Computed values

Q: What does r2SCAN+rVV10 shifted to the HSE06 gap give for bismuth aluminum sulfide (BiAlS₃) (space group P2₁/c)?
A: The energy at which direct absorption first reaches 1 per micrometre is 3.10 eV, the calculated absorption onset relative to the band gap is 0.26 eV, the energy at which direct absorption first reaches 10 per micrometre is 3.28 eV, the α_direct at λ = 589 nm is 0.00 per μm and the maximum theoretical PV efficiency for a 0.5-micrometer-thick absorber (direct absorption only) is 3.2 %.

Task: estimate the r2SCAN+rVV10 shifted to the HSE06 gap result for cesium magnesium zinc sulfide (Cs₂MgZn₂S₄) (space group C2/m).
Answer: energy at which direct absorption first reaches 1 per micrometre 4.05 eV, calculated absorption onset relative to the band gap 0.09 eV, energy at which direct absorption first reaches 10 per micrometre 4.67 eV, α_direct at λ = 589 nm 0.00 per μm and maximum theoretical PV efficiency for a 0.5-micrometer-thick absorber (direct absorption only) 0.0 %

Q: What does r2SCAN+rVV10 shifted to the HSE06 gap give for Ca(HSeO₄)₂·H₂O (space group P2₁/c)?
A: The energy at which direct absorption first reaches 1 per micrometre is 6.37 eV, the calculated absorption onset relative to the band gap is 0.54 eV, the energy at which direct absorption first reaches 10 per micrometre is 6.90 eV, the α_direct at λ = 589 nm is 0.00 per μm and the maximum theoretical PV efficiency for a 0.5-micrometer-thick absorber (direct absorption only) is 0.0 %.

Q: What does r2SCAN shifted to the HSE06 gap give for sodium gadolinium tetrafluoride (space group I4₁/amd)?
A: The energy at which direct absorption first reaches 1 per micrometre is 9.22 eV, the calculated absorption onset relative to the band gap is 0.20 eV, the energy at which direct absorption first reaches 10 per micrometre is 9.45 eV, the α_direct at λ = 589 nm is 0.00 per μm and the maximum theoretical PV efficiency for a 0.5-micrometer-thick absorber (direct absorption only) is 0.0 %.